- Ba3MgZn8 (P3m1): r2SCAN meta-GGA E_hull 118 meV atom⁻¹, energy of cohesion 1.74 eV per atom, D(EF) 0.38 per eV per atom, γ_bare 10.7 mJ/(mol K²), density 5.64 g/cm^3
- Au2Sr (Imma): r2SCAN meta-GGA E_hull 0.0 meV atom⁻¹, energy of cohesion 3.67 eV per atom, D(EF) 0.28 per eV per atom, γ_bare 1.98 mJ/(mol K²), density 10.78 g/cm^3, heat of formation with spin-orbit effects included -0.783 eV per atom
- Sr2LaZn3 (Cmmm): r2SCAN meta-GGA E_hull 41 meV atom⁻¹, energy of cohesion 2.22 eV per atom, D(EF) 0.65 per eV per atom, γ_bare 9.18 mJ/(mol K²), density 5.00 g/cm^3
- skutterudite rhodium triphosphide (RhP3): r2SCAN meta-GGA E_hull 0.0 meV atom⁻¹, energy of cohesion 4.57 eV per atom, D(EF) 0.05 per eV per atom, γ_bare 0.48 mJ/(mol K²), density 5.03 g/cm^3; vs observed: density 5.05 g/cm³ (skutterudite, 298 K, X-ray density)
- Co4LaSn2Y2 (C2/m): PBEsol+DMFT γ 53.712 mJ/(mol K²)
- antiperovskite Ca3GeN: r2SCAN, harmonic high-to-low edge ratio of the lowest-lying vibrational band gap at the r2SCAN level (1 if no gap opens) 1, r2SCAN ZPE 36.7 meV atom⁻¹, phonon entropy at 298 K calculated with r2SCAN 157.0 J/(mol K)
- Mn3NiSc2 (P6_3/mmc): r2SCAN meta-GGA E_hull 27 meV atom⁻¹, energy of cohesion 3.95 eV per atom, D(EF) 0.82 per eV per atom, γ_bare 11.64 mJ/(mol K²), density 5.47 g/cm^3
- Cu3Au-type Ir3Ti: PBEsol+DMFT γ 6.964 mJ/(mol K²)
- Ce2K5NaO24S6 (C2/m): r2SCAN+U phonon entropy Sph(50 K) 80 J/(mol K), phonon entropy Sph(100 K) 262 J/(mol K), phonon entropy Sph(200 K) 570 J/(mol K), phonon entropy Sph(298 K) 806 J/(mol K), phonon entropy Sph(600 K) 1326 J/(mol K), phonon entropy Sph(1000 K) 1767 J/(mol K)
- a-Zr0.525Cu0.179Ni0.146Al0.1Ti0.05: r2SCAN meta-GGA (remark: a learned potential made the glass) total DOS at the Fermi level 0.87 per eV per atom, unrenormalised electronic heat capacity coefficient 2.5 ×10⁻⁴ k_B/K per atom
- Nb2NiS4Se2 (C2/m): r2SCAN+rVV10 constant-volume heat capacity (Cv, 50 K) 40.5 J/(mol K), constant-volume heat capacity (Cv, 100 K) 107.1 J/(mol K), constant-volume heat capacity (Cv, 200 K) 176.4 J/(mol K), constant-volume heat capacity (Cv, 298 K) 199.8 J/(mol K), constant-volume heat capacity (Cv, 600 K) 217.8 J/(mol K), constant-volume heat capacity (Cv, 1000 K) 222.3 J/(mol K)
- Al4CaO8Sr (Imm2): r2SCAN meta-GGA phonon entropy Sph(50 K) 15 J/(mol K), phonon entropy Sph(100 K) 60 J/(mol K), phonon entropy Sph(200 K) 155 J/(mol K), phonon entropy Sph(298 K) 241 J/(mol K), phonon entropy Sph(600 K) 437 J/(mol K), phonon entropy Sph(1000 K) 602 J/(mol K)
- non-crystalline Al0.7Zr0.24Si0.06O1.65: r2SCAN+rVV10 (remark: a learned potential made the glass) vibrational entropy at 300 K 1.76 k_B per atom, phonon zero-point energy 86.0 meV atom⁻¹
- Ag2AuPd (F-43m): r2SCAN meta-GGA E_hull 33 meV atom⁻¹, energy of cohesion 3.40 eV per atom, D(EF) 0.26 per eV per atom, γ_bare 2.48 mJ/(mol K²), density 12.84 g/cm^3, heat of formation with spin-orbit effects included -0.082 eV per atom
- La10Sn4N3 (I4/mmm): r2SCAN meta-GGA E_hull 7 meV atom⁻¹, energy of cohesion 5.04 eV per atom, D(EF) 0.66 per eV per atom, γ_bare 26.4 mJ/(mol K²), density 6.61 g/cm^3, heat of formation with spin-orbit effects included -1.120 eV per atom
- Cu3Li4O6 (Cm): r2SCAN meta-GGA E_hull 17 meV atom⁻¹, energy of cohesion 4.07 eV per atom, D(EF) 0.16 per eV per atom, γ_bare 5.1 mJ/(mol K²), density 3.96 g/cm^3
- dithallium tritelluride (Tl2Te3) (C2/c): r2SCAN+rVV10 constant-volume heat capacity (Cv, 50 K) 93.0 J/(mol K), constant-volume heat capacity (Cv, 100 K) 114.5 J/(mol K), constant-volume heat capacity (Cv, 200 K) 122.0 J/(mol K), constant-volume heat capacity (Cv, 298 K) 123.5 J/(mol K), constant-volume heat capacity (Cv, 600 K) 124.5 J/(mol K), constant-volume heat capacity (Cv, 1000 K) 124.5 J/(mol K)
- Cu3F2O2 (P2_1/c): r2SCAN meta-GGA phonon entropy Sph(50 K) 11.9 J/(mol K), phonon entropy Sph(100 K) 44.1 J/(mol K), phonon entropy Sph(200 K) 109.9 J/(mol K), phonon entropy Sph(298 K) 163.1 J/(mol K), phonon entropy Sph(600 K) 272.3 J/(mol K), phonon entropy Sph(1000 K) 358.4 J/(mol K)
- InNi4Sc (F-43m): PBEsol+DMFT γ 13.932 mJ/(mol K²)
- TaCo2Ga (Fm-3m): PBEsol+DMFT γ 21.736 mJ/(mol K²)
- Sr8Pd2P (C2/m): r2SCAN+rVV10 E_hull 116 meV atom⁻¹, energy of cohesion 2.97 eV per atom, D(EF) 0.74 per eV per atom, γ_bare 19.2 mJ/(mol K²), density 3.45 g/cm^3
- CoMoTa2 (P4/mmm): PBEsol+DMFT γ 10.604 mJ/(mol K²)
- Mg3SSe2 (Immm): r2SCAN meta-GGA constant-volume heat capacity (Cv, 50 K) 31.8 J/(mol K), constant-volume heat capacity (Cv, 100 K) 87.0 J/(mol K), constant-volume heat capacity (Cv, 200 K) 127.8 J/(mol K), constant-volume heat capacity (Cv, 298 K) 139.2 J/(mol K), constant-volume heat capacity (Cv, 600 K) 147.0 J/(mol K), constant-volume heat capacity (Cv, 1000 K) 148.8 J/(mol K)
- GeN2Zr4 (Cmcm): r2SCAN meta-GGA E_hull 71 meV atom⁻¹, energy of cohesion 6.59 eV per atom, D(EF) 0.40 per eV per atom, γ_bare 6.65 mJ/(mol K²), density 7.09 g/cm^3